Simulation summary

1. o-HfO$_{2}$ (Pca2$_{1}$, orthorhombic), Sr$_{Hf}$–Al$_{Hf}$ complex: r²SCAN (remark: the host may rearrange around Al_Hf–Sr_Hf(-1)) metastable (−/2−) double acceptor level above the valence band 1.10 eV